Calculated properties

r2SCAN with HSE06 band edges gives an Y antisite on the Cu site (Y_Cu) in monoclinic YCuSe2 (P2/m, no. 10) (remark: further charges may be stable) a zero phonon line (hole capture at charge +1) of 1.42 eV, a relaxation energy (hole capture at charge +1) of 0.18 eV, a mean phonon energy (hole capture at charge +1) of 23 meV, a lower bound on the Huang Rhys factor (hole capture at charge +1) of 7.8, a classical barrier to nonradiative capture (hole capture at charge +1) of 2.21 eV and an emission peak if radiative (hole capture at charge +1) of 1.25 eV. r2SCAN+rVV10 with HSE06 band edges gives Fe incorporated on the Zn sublattice (Fe_Zn) in orthorhombic Cd2ZnSe3 (Imm2, no. 44) a zero phonon line (electron capture at charge +1) of 0.95 eV, a relaxation energy (electron capture at charge +1) of 0.21 eV, a mean phonon energy (electron capture at charge +1) of 23 meV, a lower bound on the Huang Rhys factor (electron capture at charge +1) of 9.4, a classical barrier to nonradiative capture (electron capture at charge +1) of 0.65 eV and an emission peak if radiative (electron capture at charge +1) of 0.74 eV. r2SCAN+rVV10 with HSE06 band edges predicts that a vacancy on the Zn sublattice (V_Zn) in trigonal ordered Mg0.5Zn0.5Se (P3m1, no. 156) has a zero phonon line (electron capture at charge -1) of 1.25 eV, a relaxation energy (electron capture at charge -1) of 0.43 eV, a mean phonon energy (electron capture at charge -1) of 30 meV, a lower bound on the Huang Rhys factor (electron capture at charge -1) of 14.1, a classical barrier to nonradiative capture (electron capture at charge -1) of 0.39 eV and an emission peak if radiative (electron capture at charge -1) of 0.82 eV. DFT-HSE06 predicts that the Fe interstitial (Fe_i) in monoclinic tungsten(VI) oxide (WO3) (P21/c, no. 14) (remark: further charges may be stable) has a zero phonon line (hole capture at charge +2) of 2.10 eV, a relaxation energy (hole capture at charge +2) of 1.19 eV, a mean phonon energy (hole capture at charge +2) of 64 meV, a lower bound on the Huang Rhys factor (hole capture at charge +2) of 18.5, a classical barrier to nonradiative capture (hole capture at charge +2) of 0.18 eV and an emission peak if radiative (hole capture at charge +2) of 0.91 eV.